When CsCN (space group #59) is calculated with HSE06, the volume of the unit cell (Z = 2) is 191.3 Å³.